DFT results

crystal & symmetry & functional & remark & result \\
\hline
Mg7Li & P-6m2 & vdW-DF2 & - & volume of the unit cell 178.6 Å³; number of formula units Z 1 \\
orthorhombic Ag$_3$Sb & Pmmn, no. 59 & PET-OMat-S (machine-learned potential) & - & unit cell volume 158.5 Å³; number of formula units Z 2; volume per atom 19.81 Å³ \\
rhombohedral Nb$_7$Ni & R-3m, no. 166 & SevenNet-l3i5 (machine-learned potential) & - & conventional cell volume (hexagonal axes, 48 atoms) 844.3 Å³; volume per atom 17.59 Å³ \\
orthorhombic NbNiSi & Imma, no. 74 & GGA-PBEsol & - & unit cell volume (12 atoms) 154.1 Å³ \\
hexagonal La$_3$VSb$_5$ & P6$_3$/mcm, no. 193 & GGA-PBEsol & - & volume of the unit cell 474.0 Å³; number of atoms in the cell 18; volume per atom 26.33 Å³ \\
InFe3Ir4O14 & R-3m & GGA-PBEsol & not the ground state & unit cell volume (hexagonal axes, Z = 3) 697.6 Å³ \\
Sb4GaPAs4 & R3m & GGA-PBEsol & - & unit cell volume (hexagonal axes) 893.5 Å³; number of atoms in the cell 30; volume per atom 29.78 Å³ \\
Ti8Ge4AlSnPb2 & C2/m & MACE-MPA-0 (machine-learned potential) & - & unit cell volume 605.0 Å³; number of formula units Z 2 \\